When rhombohedral Cd<sub>2</sub>NF [R-3m] is calculated with AM05, the unit cell volume (hexagonal axes) is 173.2 Å³, the number of formula units Z is 3 and the volume per atom is 14.44 Å³.